Calculated properties

At the r2SCAN+U, harmonic, at constant volume level, Li₄WO₅ (P-1) shows a harmonic isochoric heat capacity at 298 K from r2SCAN with a Hubbard U correction of 184 J/(mol K).
At the r2SCAN+U, harmonic, at constant volume level, Li3WO4 (P-1) shows a harmonic isochoric heat capacity at 298 K from r2SCAN with a Hubbard U correction of 148.0 J/(mol K).
According to harmonic phonons (r2SCAN+U, with PBEsol+U's Born charges), layered LiVO2 (R-3m) has a harmonic isochoric heat capacity at 298 K from r2SCAN with a Hubbard U correction of 75.6 J/(mol K).
According to r2SCAN+U, harmonic, at constant volume, quadruple perovskite CaCu₃Mn₄O₁₂ (Im-3) has a harmonic isochoric heat capacity at 298 K from r2SCAN with a Hubbard U correction of 370 J/(mol K).
At the harmonic phonons (r2SCAN+U, with PBE+U's Born charges) level, Ba₂CoTeO₆ (Fm-3m) shows a harmonic isochoric heat capacity at 298 K from r2SCAN with a Hubbard U correction of 204 J/(mol K).
At the r2SCAN+U, harmonic, at constant volume level, PbV₂O₇ (R-3) shows a harmonic isochoric heat capacity at 298 K from r2SCAN with a Hubbard U correction of 184 J/(mol K).